At the HSE06+BSE level, monoclinic CaRuCdH6 (Cm, No. 8) shows an E_opt (first bright exciton) of 3.571 eV and a n(589 nm) with excitonic effects of 2.512.